Calculated properties

[HSE06 hybrid DFT] amorphous In2O3, Mn_In defect (remark: this method failed its lab check; a learned potential made the glass; often metastable): standard deviation of the thermodynamic transition level ε(0/-1) with respect to the VBM, over sites = 0.23 eV
[r²SCAN + spin-orbit coupling] Ca4MgSe5 (space group R-3m, No. 166), electrons in the conduction band: Seebeck coefficient at 600 K and a carrier concentration of 1e+18 cm⁻³ = -591 uV/K, Seebeck coefficient at 600 K and a carrier concentration of 1e+19 cm⁻³ = -393 uV/K, Seebeck coefficient at 600 K and a carrier concentration of 1e+20 cm⁻³ = -202 uV/K, Seebeck coefficient at 600 K and a carrier concentration of 1e+21 cm⁻³ = -53 uV/K
[r2SCAN meta-GGA] L21 Ni2VAl: rigidity modulus = 64.5 GPa, elastic modulus = 175 GPa, Poisson coefficient = 0.36, ρ = 6.83 g/cm3, bulk modulus of elasticity = 201 GPa, A_U = 4.1
[r²SCAN+rVV10 with HSE06 band edges] germanium(II) oxide (space group #29), Er on the Ge site (remark: further charges may be stable; 4f levels left out): (1−/1+) CTL above the VBM = 1.57 eV, (1−/1+) CTL below the CBM = 1.15 eV
[r2SCAN meta-GGA] RbLuSb2O7 (space group Imma, No. 74): E_f = -2.15 eV atom⁻¹
[r²SCAN+rVV10] ZrB12(111) [Fm-3m]/Cu3Au(111) [Pm-3m] junction: work of separation = 3.75 J m-2, shortest nearest-neighbour distance across the interface = 2.13 Å, Φ(ZrB12) − Φ(Cu3Au) = 1.11 eV
[r2SCAN meta-GGA] YRh2Ge2 (space group P4/nmm, No. 129): elastic tensor component C11 = 211 GPa, elastic tensor component C12 = 112 GPa, elastic tensor component C13 = 131 GPa, elastic tensor component C33 = 211 GPa, elastic tensor component C44 = 47.8 GPa, elastic tensor component C66 = 48.1 GPa
[r²SCAN+rVV10 shifted to the HSE06 gap] C11H8IN3O (space group P-1, No. 2): threshold energy for direct absorption of 1 per micrometer = 3.03 eV, computed absorption onset relative to the band gap = 0.02 eV, threshold energy for direct absorption of 10 per micrometer = 3.22 eV, direct-transition absorption coefficient α(589 nm) = 0.00 per μm, maximum theoretical PV efficiency for a 0.5-micrometer-thick absorber (direct absorption only) = 4.2 %
[r2SCAN meta-GGA] NbVAl6 (space group P4/mmm): ω_p = 1.37 eV, √⟨v_F²⟩ = 2.52 ×10⁵ m/s, ρ_0λ product = 83.7 ×10⁻¹⁶ Ω m², ω_p,min = 1.31 eV, largest intraband plasma frequency = 1.49 eV, ρλ along the most favorable axis = 64.5 ×10⁻¹⁶ Ω m²
[r2SCAN meta-GGA] (CoxNi1−x)2B (x = 0.25) (space group I4/mcm, No. 140), statistically disordered mixed crystal: mean absolute spin magnetic moment within Ni atomic spheres = 0.13 μB, mean absolute spin magnetic moment within Co atomic spheres = 1.36 μB
[r2SCAN meta-GGA] Zn4Si2O7(OH)2·H2O (space group Imm2) (remark: signs depend on the cell's orientation): piezoelectric constant e15 = 0.00 C/m², piezoelectric constant e24 = 0.01 C/m², piezoelectric constant e31 = 0.06 C/m², piezoelectric constant e32 = 0.12 C/m², piezoelectric constant e33 = -0.67 C/m²
[r²SCAN + spin-orbit coupling] FePt2 (space group Cmcm, No. 63): spin magnetization μ₀M = 1.06 T
[r2SCAN meta-GGA] Mn6Zn2CN (space group P4/mmm, No. 123): occupation n_2p per N atom = 4.4, E_F-referenced center of mass of the occupied N 2p partial DOS = -6.29 eV
[r2SCAN meta-GGA] tungsten disulfide (WS2) (space group P63/mmc, No. 194), interstitial magnesium diffusion, bulk 2H, q=+2: barrier to migration along the (0 0 1) plane = 1.12 eV
[M08-HX] Ga2AlP3 (space group I-4m2, No. 119), 4.5 GPa: computed direct gap E_g,dir = 4.510 eV
[HSE06 hybrid DFT] PbY4Si3O13 (space group P63, No. 173): computed E_g^dir = 6.13 eV, computed band gap including spin-orbit coupling = 5.32 eV
[r2SCAN meta-GGA] Y3IrIn5 (space group P-62m, No. 189): volume = 24.0 Å³ per atom
[r2SCAN meta-GGA] poitevinite (CuSO4·H2O): bulk modulus B_0 = 47 GPa
[r2SCAN meta-GGA] Mg2PtGa (space group P63/mmc): mean ε2 over 800–2500 nm (interband only, no Drude term) = 14
[r2SCAN meta-GGA] ScTaP (space group Pnma): rms displacement of Sc along the a axis at 298 K = 0.065 Å, Sc rms displacement from equilibrium along b, ⟨u_b²⟩^(1/2), at 298 K = 0.063 Å, root-mean-square displacement of scandium along the c axis at 298 K = 0.067 Å, rms displacement of Ta along the a axis at 298 K = 0.052 Å, Ta rms displacement from equilibrium along b, ⟨u_b²⟩^(1/2), at 298 K = 0.054 Å, root-mean-square displacement of tantalum along the c axis at 298 K = 0.049 Å
[r²SCAN+rVV10] Ti2AlN(0001) [P63/mmc]/ZnRh2O4(111) [Fd-3m] junction: shortest nearest-neighbour distance across the interface = 2.02 Å, interface dipole barrier = 1.58 eV
[HSE06 hybrid DFT] RbCuFe(PO4)2 (space group P21/c): computed E_g^dir = 3.85 eV
[r2SCAN meta-GGA] half-Heusler HfIrBi (space group F-43m, No. 216): elastic tensor component C11 = 236 GPa, elastic tensor component C12 = 108 GPa, elastic tensor component C44 = 61.7 GPa
[r²SCAN+rVV10] SrBiCuTe3 (space group P21/m): rigidity modulus = 19.6 GPa, elastic modulus = 50.1 GPa, Poisson coefficient = 0.28, ρ = 6.53 g/cm3, bulk modulus of elasticity = 37.1 GPa, A_U = 0.91